Computed values

With r2SCAN, we obtain for La₄O₇S₃Si₂ (I4₁/amd, No. 141) a √⟨u_c²⟩ of S at 298 K of 0.100 Å and a root mean square atomic displacement (S, ⊥ c, 298 K) of 0.107 Å. Calculations on Ca2RuRh3Si4 (P-4m2) with MGGAC yield an electronic DOS in a window of about ±0.4 eV centered on the Fermi energy of 0.361 states/eV per atom. With r2SCAN, we obtain for Pd5CuGa6 (Cmmm) a Pd 4d projected DOS at the Fermi level (states/eV per Pd atom) of 0.19, a Cu 3d projected DOS at the Fermi level (states/eV per Cu atom) of 0.072, a Ga 4s projected DOS at the Fermi level (states/eV per Ga atom) of 0.075 and a Ga 4p projected DOS at the Fermi level (states/eV per Ga atom) of 0.24. With r²SCAN+rVV10, we obtain for Al₂SeTh₂ (R3̄m, No. 166) a density of states at the Fermi level with spin-orbit coupling of 0.40 per eV per atom. With HSE06 with spin–orbit coupling, we obtain for electron carriers in AlCo₂SbTa₂ (I4̄2d, No. 122) a S (900 K, doping 1e+18 cm⁻³) of -719 μV K⁻¹, a S (900 K, doping 1e+19 cm⁻³) of -530 μV K⁻¹, a S (900 K, doping 1e+20 cm⁻³) of -334 μV K⁻¹ and a S (900 K, doping 1e+21 cm⁻³) of -158 μV K⁻¹. Calculations on Li on Mg's site in Mg3WO6 (R-3) with r²SCAN with HSE06 band edges yield a PL FWHM (300 K, electron capture, initial charge 0) of 0.77 eV. With r²SCAN+U, we obtain for Ba₃Ge₂MnO₈ (P3̄m1, No. 164) a basal-plane hole effective mass of 2.2 m₀. Calculations on BiScO3 (C2/c) with HSE06 yield a computed band gap of 3.84 eV.